According to r2SCAN meta-GGA, recoil-free γ-ray resonance absorption by ruthenium-99 in Ta11Ru in #71 has an isomer shift against Ru metal (Ru) of -0.01 mm/s, a quadrupole coupling (Ru) of -0.05 mm/s, a field gradient Vzz (Ru) of -0.61 ×10²¹ V/m² and a field gradient's asymmetry (Ru) of 0.53. According to r2SCAN meta-GGA, LiNb2B6 in #191 has a plasma frequency of 4.73 eV, a rms Fermi velocity of 5.96 ×10⁵ m/s, a resistivity times mean free path of 14.1 ×10⁻¹⁶ Ω m², a lowest plasma frequency of 3.99 eV, a highest plasma frequency of 5.06 eV and a resistivity times mean free path along best axis of 12.8 ×10⁻¹⁶ Ω m². According to r2SCAN meta-GGA, Sc3SiSe2 in Immm has a lattice constant a of 3.860 Å, a lattice constant b of 5.443 Å, a lattice constant c of 11.71 Å, a density of 4.332 g/cm³, a mean distance to the nearest neighbour of 2.691 Å and a shortest distance between two atoms of 2.657 Å. At the r2SCAN+rVV10 level, Rb2NpPuSe4 in #10 shows a hole mass (along b) of 0.35 m_e, a hole mass (at 7° from a) of 3.1 m_e and a hole mass (at 7° from the normal to the ab plane) of 18 m_e.